Simulation summary

## Sc3Mo2Si3 (P6_3/mcm)
r²SCAN results
bare plasma frequency ωpl: 2.10 eV
rms electron group velocity at EF: 2.49 ×10⁵ m/s
interconnect figure of merit ρλ: 35.4 ×10⁻¹⁶ Ω m²
lowest Drude plasma frequency: 1.92 eV
largest intraband plasma frequency: 2.43 eV
best-axis ρλ: 28.9 ×10⁻¹⁶ Ω m²

## LiAg23RuSb7O32(001) surface (C2)
r²SCAN results
remark: may be polar
surface formation energy: 0.8 J/m2

## Sr2Pt2GaSn3 (Cm)
r²SCAN results
5d orbital population per Pt atom (occupied states): 9.1
centroid of the occupied Pt 5d PDOS (EF = 0): -3.64 eV
4s orbital population per Ga atom (occupied states): 1.4
centroid of the occupied Ga 4s PDOS (EF = 0): -6.25 eV
4p orbital population per Ga atom (occupied states): 2.4
centroid of the occupied Ga 4p PDOS (EF = 0): -3.00 eV

## Mo(110) on HfO2(100) (polar orthorhombic hafnia structure)
r2SCAN+rVV10 results
interfacial separation: 1.50 Å